Formula	Space group	Functional	Remark	Result
Hf2Mn3Ge	P63/mmc, #194	DFT (r2SCAN)	-	mass density 10.23 g/cm3; signed distance to the hull of all other phases (positive above) 50 meV atom⁻¹; E_coh 4.74 eV/atom; total DOS at the Fermi energy 0.47 per eV per atom
LiCuGa2O4	P-3m1, #164	DFT (r2SCAN)	-	mass density 5.79 g/cm3; signed distance to the hull of all other phases (positive above) 26 meV atom⁻¹; E_coh 4.66 eV/atom
SrZn2P2	I4/mmm, #139	hybrid DFT (HSE06)	-	mass density 4.603 g/cm3; average nearest-neighbor distance ⟨dNN⟩ 2.638 Å; length of lattice vector a 3.945 Å; cell parameter along the c axis 13.00 Å; ⟨dNN⟩ (Zn site, 4-fold coordination) 2.474 Å
amorphous Ti16.5La12Nb5.8O65.6	-	r2SCAN+rVV10	a learned potential made the glass	ρ 5.079 g/cm3; Young's modulus of elasticity 99.838 GPa; average cation coordination number 6.322; mean bond length 2.191 Å; formation energy -3.444 eV/atom
Mg3ZnO4	C2/m, #12	DFT (r2SCAN)	-	mass density 4.47 g/cm3; signed distance to the hull of all other phases (positive above) 23 meV atom⁻¹; E_coh 4.86 eV/atom
NiPd3Cu2	P-3m1, #164	DFT (PBEsol)	-	mass density 10.85 g/cm3; signed distance to the hull of all other phases (positive above) 43 meV atom⁻¹; total DOS at the Fermi energy 1.02 per eV per atom
Y8InSe4	I4/m, #87	DFT (r2SCAN)	-	mass density 5.30 g/cm3; signed distance to the hull of all other phases (positive above) 95 meV atom⁻¹; E_coh 4.77 eV/atom; total DOS at the Fermi energy 0.51 per eV per atom
Mg3Ag5	P2/m, #10	DFT (r2SCAN)	-	mass density 7.13 g/cm3; signed distance to the hull of all other phases (positive above) 20 meV atom⁻¹; E_coh 2.59 eV/atom; total DOS at the Fermi energy 0.28 per eV per atom
NaSrFeF6	P212121	r2SCAN+U	-	mass density 3.60 g/cm3; signed distance to the hull of all other phases (positive above) 1 meV atom⁻¹
Sc4TiB4N3	P-3m1	DFT (r2SCAN)	-	mass density 4.20 g/cm3; signed distance to the hull of all other phases (positive above) 40 meV atom⁻¹; E_coh 6.54 eV/atom; total DOS at the Fermi energy 0.17 per eV per atom
Sc2Ir	I4/mmm, #139	DFT (r2SCAN)	-	mass density 7.765 g/cm3; average nearest-neighbor distance ⟨dNN⟩ 2.766 Å; length of lattice vector a 3.120 Å; cell parameter along the c axis 12.39 Å; ⟨dNN⟩ (Sc site, 14-fold coordination) 3.267 Å
Sc4C2SbHF	R3m	DFT (r2SCAN)	-	mass density 4.43 g/cm3; E_coh 5.44 eV/atom; total DOS at the Fermi energy 0.195 per eV per atom
K2CuMn2(SeH)Se3	Aem2, #39	DFT (r2SCAN)	-	mass density 4.03 g/cm3; signed distance to the hull of all other phases (positive above) 45 meV atom⁻¹; E_coh 3.33 eV/atom
Co3Cu4	I4/mmm, #139	DFT (r2SCAN)	-	mass density 9.13 g/cm3; E_coh 4.20 eV/atom; total DOS at the Fermi energy 0.47 per eV per atom
Ba3Ru2O7	I4/mmm	DFT (r2SCAN)	-	mass density 6.99 g/cm3; signed distance to the hull of all other phases (positive above) 10 meV atom⁻¹; E_coh 5.41 eV/atom; total DOS at the Fermi energy 0.17 per eV per atom
GdMoO4	C2/c, #15	r2SCAN+U	-	mass density 6.99 g/cm3
MnI2F2	Cmmm, #65	r2SCAN+U+rVV10	-	mass density 5.20 g/cm3
amorphous La15.4Al10.5Hf6.4Si5.3O62.3	-	r2SCAN+rVV10	a learned potential made the glass	ρ 5.64 g/cm3
Zn2SiTe4	I-4, #82	r2SCAN+rVV10	-	mass density 5.46 g/cm3; signed distance to the hull of all other phases (positive above) 14 meV atom⁻¹; E_coh 2.93 eV/atom
Sr3LaO4	P63/mmc, #194	DFT (r2SCAN)	-	mass density 5.59 g/cm3; signed distance to the hull of all other phases (positive above) 38 meV atom⁻¹
Fe5Co6In	Immm, #71	DFT (PBEsol)	-	mass density 8.914 g/cm3; average nearest-neighbor distance ⟨dNN⟩ 2.405 Å; length of lattice vector a 4.016 Å; cell parameter along the b axis 5.752 Å; cell parameter along the c axis 12.06 Å; ⟨dNN⟩ (In site, 8-fold coordination) 2.554 Å
Sn3GeS8	P-3m1, #164	r2SCAN+rVV10	-	mass density 4.26 g/cm3; signed distance to the hull of all other phases (positive above) 46 meV atom⁻¹; E_coh 3.70 eV/atom
Ba3GeO	Pnma	DFT (r2SCAN)	-	mass density 5.35 g/cm3; signed distance to the hull of all other phases (positive above) -29 meV atom⁻¹; E_coh 4.08 eV/atom
Li2MgCdHfO5	P1	DFT (r2SCAN)	-	mass density 6.51 g/cm3; signed distance to the hull of all other phases (positive above) 39 meV atom⁻¹; E_coh 5.26 eV/atom
IrNb9Se20	P-1	r2SCAN+rVV10	-	mass density 6.47 g/cm3; signed distance to the hull of all other phases (positive above) 59 meV atom⁻¹; E_coh 4.99 eV/atom; total DOS at the Fermi energy 0.34 per eV per atom